crystal	space group	theory	result
KNi₄O₅F	Cmmm	PBE+U	cell volume 255.4 Å³; number of atoms in the cell 22
TaNbO₄	C2/m	DFT (r2SCAN)	cell volume 325.2 Å³; number of formula units Z 4
RuCo	P3m1	DFT-PBEsol	cell volume 190.5 Å³; number of formula units Z 8; volume per atom 11.91 Å³
Mo	Pm-3n	DFT-PBEsol	cell volume (8 atoms) 124.9 Å³
Cu₂CdGeSeSTe₂	Cm	DFT (r2SCAN)	cell volume 397.9 Å³; number of atoms in the cell 16
ZrTiGe₂	R3̄m	DFT-PBEsol	cell volume (hexagonal axes) 219.5 Å³; number of formula units Z 3
BaSr2O3	Cmcm	mBEEF	cell volume (Z = 4) 441.7 Å³
Ca₂(O₂)F₂	C2/m	r2SCAN+rVV10	cell volume (Z = 2) 154.8 Å³; volume per atom 12.90 Å³